First-principles data

compound & space group & theory & result \\
\hline
kravtsovite (Ag₂PdS) & - & r2SCAN & cell volume (16 atoms) 277.9 Å³ \\
tetragonal Mg₂SSe & P-4m2 & LDA & cell volume 96.40 Å³; number of formula units Z 1 \\
hexagonal MnN & P-62m & r2SCAN & cell volume (6 atoms) 57.02 Å³ \\
monoclinic O₁₃Ta₂Te₄ & Pc & r2SCAN & cell volume 563.5 Å³; number of formula units Z 2 \\